Computed values

r²SCAN predicts that Ba₃Be on top of a-HfO₂ (remark: a learned potential made the glass; this method failed a lab check: effective work function on HfO₂) has an effective metal work function of 3.32 eV.